Compound; Space group; Functional; Spectral bandwidth of optical hyperbolicity [eV]; CIELAB chroma; L*; Color coordinate a*; Color coordinate b*; Minimum plasma frequency over polarization directions [eV]
ThPt2Ge2; P4/nmm; r²SCAN; 0.00; 4; 74; 4; -2; 3.03
AgCr2Te4; Fd-3m; r²SCAN; 0.00; 4; 64; -1; -4; 2.63